Simulation summary

formula & space group & method & result \\
\hline
Rb3LaU2Te6 & C2/m, No. 12 & r2SCAN+rVV10 & shortest U–Te bond length 3.19 Å; shortest La–Te bond length 3.24 Å; shortest Rb–Te bond length 3.62 Å \\
Yb2CuGe4O12 & P-1 & r2SCAN meta-GGA & shortest Ge–O bond length 1.73 Å; shortest Cu–O bond length 1.95 Å; shortest Yb–O bond length 2.21 Å \\
K2USbO6 & Fm-3m, No. 225 & r2SCAN+U & shortest Sb–O bond length 1.99 Å; shortest U–O bond length 2.15 Å; shortest K–O bond length 2.93 Å \\
Nb6MnIn & Pm-3, No. 200 & r2SCAN meta-GGA & NN Nb–Nb separation 2.53 Å; shortest Nb–Mn bond length 2.91 Å; shortest Nb–In bond length 2.95 Å \\
LaCuGe & P63/mmc, No. 194 & r2SCAN meta-GGA & shortest Cu–Ge bond length 2.49 Å; shortest La–Cu bond length 3.23 Å \\
CaGdO(BO3) & Pnma & r2SCAN meta-GGA & shortest B–O bond length 1.38 Å; shortest Ca–O bond length 2.22 Å; shortest Gd–O bond length 2.23 Å \\
HfVO4 & I41md, No. 109 & r2SCAN+U & shortest V–O bond length 1.89 Å; shortest Hf–O bond length 2.04 Å \\
NiAuZn2 & I4/mmm, No. 139 & r2SCAN meta-GGA & shortest Au–Zn bond length 2.66 Å; shortest Ni–Zn bond length 2.66 Å \\